DFT results

* cubic K2PdH6 (space group Fm-3m, No. 225): PBEsol unit cell volume (Z = 4) 527.9 Å³
* rhombohedral Lu4S3 (space group R-3m, No. 166): r2SCAN+rVV10 unit cell volume (hexagonal axes) 441.4 Å³, number of atoms in the cell 21
* SrCa2SiO5 (space group R3m): r2SCAN unit cell volume (hexagonal axes) 1164 Å³, number of atoms in the cell 81
* rhombohedral BaAl2TiO6 (space group R32, No. 155): PBE unit cell volume (hexagonal axes, 30 atoms) 335.6 Å³
* monoclinic PbGe6S2Se5 (space group C2/m, No. 12): PET-MAD-S 1.6 (machine-learned potential) unit cell volume 655.0 Å³, number of formula units Z 2
* Cu5Zn (space group Amm2): r2SCAN unit cell volume (12 atoms) 141.0 Å³
* CaEu4N3 (space group C2/m): r2SCAN unit cell volume (16 atoms) 344.3 Å³
* triclinic Mg4Pb4Te3SSe4 (space group P1, No. 1): r2SCAN unit cell volume (16 atoms) 427.2 Å³, volume per atom 26.70 Å³
* monoclinic HfSn2O6 (space group P21/c, No. 14): r2SCAN+rVV10 unit cell volume 855.4 Å³, number of atoms in the cell 72
* tetragonal Hf4AgZn (space group P4/mmm, No. 123): MACE-MPA-0 (machine-learned potential) unit cell volume (6 atoms) 120.6 Å³
* NbMo2Ga2 (space group P4/mbm): r2SCAN+rVV10 unit cell volume 155.1 Å³, number of atoms in the cell 10
* orthorhombic Ag2HgSiS4 (space group Pmn21, No. 31): r2SCAN unit cell volume 357.9 Å³, number of formula units Z 2
* Ru2Cu7Al3 (space group I-4m2): r2SCAN unit cell volume (24 atoms) 299.3 Å³
* Ni10Pt6SiTe31 (space group P3m1): r2SCAN unit cell volume 1165 Å³, number of formula units Z 1, volume per atom 24.27 Å³
* Cs2MnFe(CN)6 (space group Fm-3m): r2SCAN unit cell volume (64 atoms) 1154 Å³, volume per atom 18.03 Å³
* Al5B2P5As2 (space group Imm2): GFN1-xTB (tight binding) unit cell volume 523.9 Å³, number of formula units Z 2
* tetragonal La6ZnSiC2 (space group P4/mmm, No. 123): PBE+D3 unit cell volume (Z = 1) 271.7 Å³
* B1 MgSe: r2SCAN unit cell volume 164.0 Å³, number of formula units Z 4, volume per atom 20.50 Å³
* cubic Hf3GeO8 (space group P-43m, No. 215): r2SCAN unit cell volume (Z = 1) 127.7 Å³
* tetragonal Cu5Hg2Al (space group I4/mmm, No. 139): PBEsol unit cell volume 222.2 Å³, number of atoms in the cell 16, volume per atom 13.89 Å³
* Ti3Sn (space group Pm-3n): PBEsol unit cell volume 138.7 Å³, number of formula units Z 2
* hexagonal CdSe (space group P63/mmc, No. 194): PBE unit cell volume 95.76 Å³, number of atoms in the cell 4, volume per atom 23.94 Å³
* monoclinic Sr4Ca2P3At3 (space group C2/m, No. 12): r2SCAN unit cell volume (Z = 2) 826.3 Å³, volume per atom 34.43 Å³
* orthorhombic Mn2Hf3MoN3 (space group Cmme, No. 67): r2SCAN unit cell volume (Z = 4) 457.9 Å³, volume per atom 12.72 Å³
* monoclinic KSbS2 (space group C2/c, No. 15): r2SCAN unit cell volume (Z = 4) 477.9 Å³
* cubic MgCd3S4 (space group P-43m, No. 215): rev-vdW-DF2 unit cell volume (8 atoms) 198.2 Å³
* rhombohedral MgCuO2 (space group R-3m, No. 166): PBE unit cell volume (hexagonal axes, Z = 3) 116.5 Å³
* CaPd2As2 (space group I4/mmm): PBE unit cell volume 194.6 Å³, number of formula units Z 2, volume per atom 19.46 Å³
* orthorhombic Ca2Ru4Ge2AsP (space group Amm2, No. 38): HSEsol unit cell volume 337.9 Å³, number of formula units Z 2
* tetragonal FeRh2Zn (space group P4/mmm, No. 123): r2SCAN unit cell volume 52.96 Å³, number of atoms in the cell 4
* orthorhombic WMoRhAg (space group Pmmm, No. 47): PBEsol unit cell volume 59.95 Å³, number of formula units Z 1
* monoclinic EuSrSb2As2 (space group Pm, No. 6): PBEsol unit cell volume 158.3 Å³, number of formula units Z 1